Simulation summary

ordered W0.5Mo0.5Se2 (Cmm2), Se vacancy, site 4e at 0 0.12 0.33; r2SCAN+rVV10 with HSE06 band edges; ZPL for capture of a valence-band hole (initial charge state -1): 0.93 eV; lattice relaxation energy for hole capture by the -1 charge state: 0.09 eV; average phonon energy ⟨ħω⟩ for hole trapping at a defect of charge -1: 21 meV; lower bound on the Huang–Rhys factor S for hole capture in charge state -1: 4.4; crossing-point barrier for nonradiative multiphonon hole capture by the center in charge state -1: 1.94 eV; free-to-bound emission peak (radiative hole capture, initial q = -1): 0.84 eV
SrMg2AsSb (P3m1); DFT-HSE06; theoretical direct band gap: 1.600 eV
Mg2ZnN2 (I4/mmm), substitutional Al impurity at the Mg site, in equilibrium with the phases into which the crystal would decompose; r2SCAN with HSE06 band edges (remark: further charges may be stable); E_form (E_F at midgap): 0.59 eV
monolayer WSSe (S side down) on CoSi2(110); r2SCAN+rVV10 with HSE06 band edges (remark: this method failed a lab check: a barrier's change between two contacts, against spectra); n-type SBH: 0.601 eV; p-type SBH: 1.33 eV